Calculated properties

Task: estimate the r2SCAN+rVV10 result for a (110)-oriented surface of Se4Tl3V (space group I-43m, No. 217).
Answer: surface energy 0.28 J/m2

Task: estimate the DFT (r2SCAN) result for Gd4Ge6Zn5 (space group Cmc2_1, No. 36).
Answer: formation energy -0.62 eV/atom